Rh4Zn3Sb (space group Im-3m)
functional: r2SCAN
volume of the conventional unit cell: 226.4 Å³
number of atoms in the cell: 16